* a-As₄₇Te₅₃: r2SCAN+rVV10 (remark: a learned potential made the glass; its conductivities tend to be high) κ_min (Cahill-Pohl, 300 K) 0.25 W/m-K, high-temperature amorphous limit of thermal conductivity (Cahill–Pohl) 0.25 W/m-K, longitudinal acoustic (LA) sound velocity v_LA 2.21 km/s, transverse sound velocity 1.20 km/s
* a-Ge₄₄Te₃₂Se₂₄: r2SCAN+rVV10 (remark: a learned potential made the glass; its conductivities tend to be high) κ_min (Cahill-Pohl, 300 K) 0.31 W/m-K, high-temperature amorphous limit of thermal conductivity (Cahill–Pohl) 0.31 W/m-K, longitudinal acoustic (LA) sound velocity v_LA 2.56 km/s, transverse sound velocity 1.40 km/s
* amorphous 25In₂O₃-28.7SnO₂-28.7ZnO-17.5WO₃ (mol%): r2SCAN+rVV10 (remark: a learned potential made the glass) κ_min (Cahill-Pohl, 300 K) 0.83 W/m-K, high-temperature amorphous limit of thermal conductivity (Cahill–Pohl) 0.91 W/m-K, longitudinal acoustic (LA) sound velocity v_LA 4.57 km/s, transverse sound velocity 2.29 km/s
* amorphous Al54B26Si20 oxide: r2SCAN+rVV10 (remark: a learned potential made the glass) κ_min (Cahill-Pohl, 300 K) 1.2 W/m-K, high-temperature amorphous limit of thermal conductivity (Cahill–Pohl) 1.4 W/m-K, longitudinal acoustic (LA) sound velocity v_LA 6.29 km/s, transverse sound velocity 3.64 km/s